DFT results

Sr6ScGa(BO3)6 in R-3, (31-42) surface, ending in SrO (out of Sr2B3O4) over half a plane of O, half a plane of O, SrB3O3 (out of Sr2B3O4) and SrO; r²SCAN; surface energy 1.2 J/m2
triclinic La4Ti5Te3O24 in No. 1, (010) surface plane; r²SCAN; surface energy 0.8 J/m2
tetragonal Ba6Pb10Zr5O16Se4S6 in No. 139, (001) surface plane; r²SCAN; surface energy 0.2 J/m2
monoclinic CrNbSe5 in No. 11, (001) surface plane, outermost layer half a plane of Se, subsurface NbSe; r²SCAN+rVV10; surface energy 0.5 J/m2
GeTa4Te4 in Ibam, (110) surface; r²SCAN+rVV10; surface energy 0.2 J/m2
hexagonal Zr5Sn3N in No. 193, (10-10) surface plane; r²SCAN; surface energy 1.5 J/m2
MgHf2In3 in P4/mmm, (110) surface, 4.4 Å film; vdW-DF3-opt1 (remark: doubtful: it includes the strain energy of another functional's geometry); surface energy 1.2 J/m2
orthorhombic Li2Sr3Ge3 in No. 63, (001) surface plane; r²SCAN+rVV10; surface energy 0.8 J/m2
monoclinic Ni5Ge in No. 12, (100) surface plane, thickness t = 11.0 Å; PET-OMat-S (machine-learned potential); surface energy 2.2 J/m2
rhombohedral FeRu3Si4 in No. 166, (10-14) surface plane, non-spin-polarized; r²SCAN; surface energy 2.0 J/m2
tetragonal TiPdPb in No. 120, (114) surface plane; r²SCAN (remark: perhaps lowered by a distortion); surface energy 1.1 J/m2
tetragonal Mg2TlSn2As5 in No. 81, (111) surface plane; r²SCAN+rVV10 (remark: may be polar); surface energy 0.8 J/m2
monoclinic ScAl7O12 in No. 7, (100) surface plane; r²SCAN; surface energy 1.7 J/m2
rhombohedral CaLaAlGeO6 in No. 146, (11-20) surface plane; r²SCAN; surface energy 1.5 J/m2
tetragonal HfTi2Al2 in No. 127, (100) surface plane, thickness t = 11.1 Å; mBEEF (remark: doubtful: it includes the strain energy of another functional's geometry); surface energy 2.0 J/m2
L10 PtZn, (100) surface plane, outermost layer half a plane of Pt, subsurface Zn; r²SCAN; surface energy 1.8 J/m2
rhombohedral ordered Rb2Se0.5Te0.5 in No. 166, (11-20) surface plane, thickness t = 8.7 Å; TM (remark: doubtful: it includes the strain energy of another functional's geometry); surface energy 0.2 J/m2
monoclinic Sc2ZnSi2 in No. 12, (112) surface plane; r²SCAN; surface energy 1.3 J/m2
tetragonal Ag2MgSiO4 in No. 82, (123) surface plane; r²SCAN (remark: may be polar); surface energy 1.1 J/m2
rhombohedral Sr4Ga8Ge15 in No. 146, (02-21) surface plane; r²SCAN+rVV10 (remark: may be polar); surface energy 1.0 J/m2
monoclinic Y2Mo2C3 in No. 12, (001) surface plane, outermost layer Mo, subsurface C; r²SCAN; surface energy 1.9 J/m2
tetragonal Ag6SiO4(SO4) in No. 141, (101) surface plane, outermost layer half a plane of Ag2O2, subsurface 2 O; r²SCAN; surface energy 0.5 J/m2
zinc blende gallium(III) arsenide in No. 216, (100) surface plane; r²SCAN+rVV10; surface energy 1.1 J/m2; vs experimental value: GaAs (F-43m): surface energy 0.76 J/m² ((110) face, fracture surface energy)
orthorhombic Y2Mn2B7C in No. 26, (112) surface plane; r²SCAN; surface energy 2.0 J/m2